Computed values

With r²SCAN, we obtain for Zn4Au4KRb3 (P-3m1, trigonal) a unit-cell volume (12 atoms) of 374.4 Å³ and a volume per atom of 31.20 Å³.
Calculations on Ni2Fe (I4/mmm, tetragonal) with PET-OMat-S (machine-learned potential) yield a unit-cell volume (Z = 2) of 66.20 Å³ and a volume per atom of 11.03 Å³.
Calculations on Sn8PdNi (C222, orthorhombic) with PET-OMat-S (machine-learned potential) yield a unit-cell volume of 485.1 Å³ and a number of formula units Z of 2.
Calculations on Hf3C2 (P-3m1, trigonal) with r²SCAN+SOC yield a unit-cell volume of 74.16 Å³ and a number of atoms in the cell of 5.
With LDA, we obtain for PbInTi6N (P4mm, tetragonal) a unit-cell volume of 138.3 Å³ and a number of formula units Z of 1.
Calculations on NaIF2 (P63/mmc, hexagonal) with PBEsol+D3(BJ) yield a unit-cell volume (8 atoms) of 161.5 Å³.
With r²SCAN+rVV10, we obtain for PuThNa2Se4 (P2/m, monoclinic) a unit-cell volume of 213.1 Å³ and a number of atoms in the cell of 8.
Calculations on Ga2Al5P4Bi3 (R3m, rhombohedral) with r²SCAN yield a unit-cell volume (hexagonal axes, 42 atoms) of 1050 Å³.
With PBE+D3(BJ), we obtain for trigonal Se (P3121) (remark: doubtful: it relaxed to a cell whose proportions differ from the given one's by over 8%) a unit-cell volume (3 atoms) of 73.31 Å³ and a volume per atom of 24.44 Å³.
Calculations on Ta3Zr2N5 (R-3m, rhombohedral) with PET-OMat-S (machine-learned potential) yield a unit-cell volume (hexagonal axes, 30 atoms) of 339.2 Å³ and a volume per atom of 11.31 Å³.
With SevenNet-0 (machine-learned potential), we obtain for Sr3LaNi8 (R3m) a unit-cell volume (hexagonal axes, Z = 3) of 604.4 Å³.
Calculations on double hexagonal close-packed La with GGA-PBEsol yield a unit-cell volume (4 atoms) of 135.8 Å³.
With r²SCAN, we obtain for beta-cristobalite SiO2 (Fd-3m, cubic) a unit-cell volume (Z = 8) of 405.4 Å³.
With PET-OMat-S (machine-learned potential), we obtain for Heusler InPd2Gd a unit-cell volume (Z = 4) of 321.7 Å³.
Calculations on EuAg2GaGe (I4mm) with LDA+U yield a unit-cell volume (10 atoms) of 198.0 Å³ and a volume per atom of 19.80 Å³.
Calculations on NiFeB2 (Amm2, orthorhombic) with GGA-PBE yield a unit-cell volume (8 atoms) of 64.12 Å³ and a volume per atom of 8.015 Å³.
With PBE+D3, we obtain for antifluorite Li2S (Fm-3m) a unit-cell volume of 172.7 Å³, a number of atoms in the cell of 12 and a volume per atom of 14.39 Å³.
With GGA-PBE, we obtain for rock-salt ZrN (Fm-3m, cubic) a unit-cell volume of 96.95 Å³ and a number of atoms in the cell of 8.
With PET-MAD-S 1.6 (machine-learned potential), we obtain for Ni2LaSi (R-3m, rhombohedral) a unit-cell volume (hexagonal axes, Z = 3) of 206.9 Å³.
Calculations on CuMo3 (Pm-3m, cubic) with r²SCAN yield a unit-cell volume (Z = 1) of 58.18 Å³.
With HSE, we obtain for WVBa2O6 (Fm-3m, cubic) a unit-cell volume (Z = 4) of 530.8 Å³.
Calculations on diamond-cubic Ge with GGA-PBE yield a unit-cell volume of 191.7 Å³, a number of atoms in the cell of 8 and a volume per atom of 23.97 Å³.
Calculations on LiNO3 (R-3c, rhombohedral) with GGA-PBEsol yield a unit-cell volume (hexagonal axes) of 285.3 Å³, a number of formula units Z of 6 and a volume per atom of 9.510 Å³.
With r²SCAN, we obtain for SnAgCuBaGe (Imm2, orthorhombic) a unit-cell volume of 235.2 Å³, a number of atoms in the cell of 10 and a volume per atom of 23.52 Å³.